With DFT (PBEsol), we obtain for Pt₂Ti₂GeSi (space group #160) an incompressibility of 174 GPa.
With DFT (r2SCAN), we obtain for FePtP (space group P4/nmm) an incompressibility of 151 GPa.